DFT results

Q: What does PBEsol+DMFT give for Ni2AuGa (Cmmm)?
A: The Sommerfeld constant is 7.644 mJ/(mol K²).

Task: estimate the r²SCAN+rVV10 result for RbTl2UTe4 (P2/m).
Answer: ΔE_hull 81 meV/atom, crystal binding energy relative to isolated atoms 3.41 eV per atom, DOS at the Fermi level 0.49 per eV per atom, Sommerfeld constant without mass enhancement 9.20 mJ/(mol K²), mass per unit volume 6.95 g cm⁻³ and DFT+SOC formation energy -0.692 eV per atom